First-principles data

With r2SCAN, we obtain for Pd13Na3Si2 (#123) a unit-cell volume of 281.7 Å³, a number of atoms in the cell of 18 and a volume per atom of 15.65 Å³.